Calculated properties

At the r²SCAN level, SrGd<sub>2</sub>Se<sub>4</sub> (I-42d, tetragonal) shows a cell volume V of 714.0 Å³, a number of formula units Z of 4 and a volume per atom of 25.50 Å³. At the PET-OMAD-S+D3(BJ) (machine-learned potential) level, C<sub>10</sub>H<sub>10</sub>F<sub>6</sub>IN<sub>2</sub>P (C2/m, monoclinic) shows a cell volume V of 689.1 Å³ and a number of formula units Z of 2. According to GGA-PBEsol, TiNi<sub>2</sub>Zr (Fm-3m, cubic) has a cell volume V (16 atoms) of 232.7 Å³ and a volume per atom of 14.54 Å³. At the LDA level, GaAlSb<sub>2</sub> (P-4m2, tetragonal) shows a cell volume V of 112.4 Å³ and a number of formula units Z of 1. According to MACE-MPA-0 (machine-learned potential), NiRuF<sub>6</sub> (P312, trigonal) has a cell volume V of 96.98 Å³, a number of formula units Z of 1 and a volume per atom of 12.12 Å³. According to r2SCAN+D3(BJ), ZrW<sub>2</sub>MoS<sub>8</sub> (Pmm2, orthorhombic) has a cell volume V (Z = 1) of 226.3 Å³. At the r²SCAN level, L12 Au<sub>3</sub>Li shows a cell volume V (4 atoms) of 66.35 Å³. At the PET-OMat-S (machine-learned potential) level, AgZn<sub>2</sub>GaSe<sub>4</sub> (I-42m, tetragonal) shows a cell volume V (Z = 2) of 394.9 Å³. At the r²SCAN level, Fe9Al2Pt (P-3m1) shows a cell volume V (Z = 1) of 150.6 Å³. According to r²SCAN, Ca<sub>3</sub>Si<sub>8</sub>P<sub>14</sub> (P2<sub>1</sub>/c, monoclinic) has a cell volume V (Z = 2) of 1032 Å³. According to LDA, B2 TiCo (Pm-3m, cubic) (remark: doubtful) has a cell volume V (2 atoms) of 24.40 Å³. According to TM, ZnSbP (P3m1, trigonal) has a cell volume V (3 atoms) of 57.34 Å³.